Calculations on electron transport in luzonite-type In0.25Ga0.75P (space group P-43m) with r²SCAN+SOC yield a Seebeck coefficient α for a doping density of 1e+18/cm³ at 600 K of -442 μV K⁻¹, a Seebeck coefficient α for a doping density of 1e+19/cm³ at 600 K of -273 μV K⁻¹, a Seebeck coefficient α for a doping density of 1e+20/cm³ at 600 K of -182 μV K⁻¹ and a Seebeck coefficient α for a doping density of 1e+21/cm³ at 600 K of -100 μV K⁻¹.

With DFT (PBEsol), we obtain for TiWC (space group P31m) a lowest zone-center optical phonon frequency (negative if imaginary) of 142.3 cm-1, a phonon contribution to the basal-plane electrical resistivity at 300 K of 53.72 μΩ cm, an e-ph resistivity at 300 K (I ∥ c) of 83.06 μΩ cm, a dimensionless electron–phonon coupling λel-ph of 0.372 and an electron MFP at 300 K of 4.022 nm.

Calculations on orthorhombic Ga3Mg2Ni4 (space group Cmce) with DFT (r2SCAN) yield an imaginary dielectric function ε2 (interband only) at 3 eV of 9.7 and an imaginary dielectric function ε2 (interband only) at 5 eV of 7.0.

With hybrid DFT (HSE06), we obtain for orthorhombic CsF6GaMn (space group Imma) a calculated energy band gap of 4.63 eV.

Calculations on cubic B6Fe22Sc (space group Fm-3m) with DFT (r2SCAN) yield a nearest-neighbour bond length d(Fe–B) of 2.14 angstrom, a shortest Fe–Fe distance of 2.28 angstrom and a nearest-neighbour bond length d(Sc–Fe) of 2.65 angstrom.

With BEEF-vdW, we obtain for hexagonal CHf2Mg (space group P63/mmc) (compare: elements) an E_f (BEEF-vdW) of -0.440 eV atom⁻¹ and a BEEF-vdW ensemble standard deviation of the formation energy of 0.113 eV atom⁻¹.

With r²SCAN+rVV10, we obtain for orthorhombic P2S7U (space group Fddd) a principal EFG component Vzz at the P site of -2.82 ×10²¹ V/m² and a quadrupole asymmetry parameter for phosphorus of 0.93.

With DFT (r2SCAN), we obtain for orthorhombic Ba2O5Sc2 (space group Ima2) (remark: signs depend on the cell's orientation) a piezoelectric stress coefficient e15 of -0.33 C/m2, a piezoelectric stress coefficient e24 of -0.07 C/m2, a piezoelectric stress coefficient e31 of -0.66 C/m2, a piezoelectric stress coefficient e32 of -0.10 C/m2 and a piezoelectric stress coefficient e33 of 0.10 C/m2.

Calculations on the HfS3(001) (P21/m)/MgWO4(110) (P2/c) interface with r²SCAN+rVV10 with HSE06 band edges yield a band offset VBM(HfS3) − VBM(MgWO4) of 1.24 eV and a band offset CBM(HfS3) − CBM(MgWO4) of -1.64 eV.

With revTPSS, we obtain for CaCu5-type LaCo5 (space group P6/mmm) a formation enthalpy of 0.06 eV atom⁻¹.

With DFT (r2SCAN), we obtain for tetragonal Ga4IrRu2 (space group I4/mmm) a ħω_p of 4.50 eV, a r.m.s. Fermi speed of 7.61 ×10⁵ m/s, a product of electrical resistivity ρ and carrier mean free path λ of 19.1 ×10⁻¹⁶ Ω m², a smallest intraband plasma frequency of 3.89 eV, a largest principal value of ωp of 4.78 eV and an electrical resistivity times electron mean free path (ρ·λ) for transport along the best axis of 17.1 ×10⁻¹⁶ Ω m².

With r²SCAN+SOC, we obtain for orthorhombic InScSe2 (space group Amm2) a calculated energy band gap of 0.00 eV.

With GW (G0W0@HSE06), we obtain for monoclinic AsIn3PSb (space group Cm) a calculated minimum direct energy gap of 0.488 eV.

Calculations on a (101)-oriented orthorhombic NdPt surface (space group Pnma) with DFT (r2SCAN) yield a WF of 2.46 eV.

With DFT (r2SCAN), we obtain for monoclinic ordered Sr0.5Ca1.5NBr (space group Pm) an energy above the ground-state hull of 13 meV/atom, an E_coh of 4.13 eV atom⁻¹ and a density of 3.83 g/cc.

Calculations on rhombohedral BiCr4Se8 (space group R-3m) with DFT (r2SCAN) yield an occupied Se 4p band centre relative to EF of -2.71 eV.